First-principles data

tellurium(IV) fluoride (No. 19); r2SCAN; E$_f$: -2.2 eV per atom; vs measured: formation enthalpy -1032.2 kJ/mol (298 K)
BrIMg (No. 156); rev-vdW-DF2; E$_f$: -1.3 eV per atom
CaMgPt (No. 62); r2SCAN; E$_f$: -0.9 eV per atom
HSc$_2$ (No. 164); PBE; E$_f$: -0.3 eV per atom
Au$_3$LiS$_2$ (No. 72); r2SCAN+rVV10; E$_f$: -0.4 eV per atom
CaSe$_2$Th (No. 166); r2SCAN; E$_f$: -1.9 eV per atom
Ag$_2$AuIn (No. 164); AM05; E$_f$: 0.0 eV per atom
GeOs$_2$Ti (No. 225); r2SCAN; E$_f$: -0.4 eV per atom
Cl$_3$Cs$_2$Li (No. 63); r2SCAN+rVV10; E$_f$: -2.3 eV per atom
CIn$_7$Nb$_2$ (No. 166); r2SCAN; E$_f$: -0.2 eV per atom
CdCs$_4$P$_2$ (No. 166); r2SCAN+rVV10; E$_f$: -0.5 eV per atom
C$_3$CrTi$_2$ (No. 71); r2SCAN; E$_f$: -0.6 eV per atom